{"formula": "Mg2SSe", "sg": "R3m", "xc": "DFT-PBE", "unit-cell volume (hexagonal axes) [Å³]": 299.0, "number of atoms in the cell": 12}
{"formula": "orthorhombic GaB₇N₈", "sg": "Imm2", "xc": "GFN1-xTB (tight binding)", "unit cell volume (Z = 2) [Å³]": 335.4}
{"formula": "trigonal W-Cr-Fe compound WCrFe₄", "sg": "P3̄m1", "xc": "DFT-PBE", "unit cell volume [Å³]": 140.2, "number of formula units Z": 2}
{"formula": "tetragonal Mg-Ga compound Mg₃Ga", "sg": "I4/mmm", "xc": "DFT-r2SCAN", "unit cell volume (16 atoms) [Å³]": 321.4}